With rev-vdW-DF2, we obtain for Pb₃VPO₈ [R3m, rhombohedral] a cell volume V (hexagonal axes) of 550.8 Å³, a number of atoms in the cell of 39 and a volume per atom of 14.12 Å³.